First-principles data

## K4InCl5 (C2/m, no. 12)
r2SCAN+rVV10 results
EFG tensor eigenvalue V_zz for In: 0.50 ×10²¹ V/m²
quadrupole asymmetry parameter for indium: 0.78
In NQCC (absolute value): 9.29 MHz
maximum indium nuclear quadrupole resonance (NQR) frequency: 1.47 MHz

## C12H36Cl2MoP4 (I-42m, no. 121)
r2SCAN+rVV10 results
EFG tensor eigenvalue V_zz for Cl: 9.91 ×10²¹ V/m²
quadrupole asymmetry parameter for chlorine: 0.15
Cl NQCC (absolute value): 19.6 MHz
maximum chlorine nuclear quadrupole resonance (NQR) frequency: 9.82 MHz

## GaBi (Fmmm)
r2SCAN+rVV10 results
EFG tensor eigenvalue V_zz for Ga: 1.27 ×10²¹ V/m²
quadrupole asymmetry parameter for gallium: 0.45
Ga NQCC (absolute value): 5.26 MHz
maximum gallium nuclear quadrupole resonance (NQR) frequency: 2.72 MHz
EFG tensor eigenvalue V_zz for Bi: -9.68 ×10²¹ V/m²
quadrupole asymmetry parameter for bismuth: 0.12

## RhIrPdPt (R3m, no. 160)
r2SCAN results
EFG tensor eigenvalue V_zz for Rh: 1.64 ×10²¹ V/m²
quadrupole asymmetry parameter for rhodium: 0.00
EFG tensor eigenvalue V_zz for Pd: 1.43 ×10²¹ V/m²
quadrupole asymmetry parameter for palladium: 0.00
Pd NQCC (absolute value): 22.8 MHz
maximum palladium nuclear quadrupole resonance (NQR) frequency: 6.85 MHz